Computed values

* trigonal FeCuSb₂ (space group P-3m1, no. 164): r2SCAN meta-GGA ρλ product along the least favorable axis 20.3 ×10⁻¹⁶ Ω m²
* ScNi3Al9 (space group R32): r2SCAN meta-GGA ρλ product along the least favorable axis 37.5 ×10⁻¹⁶ Ω m²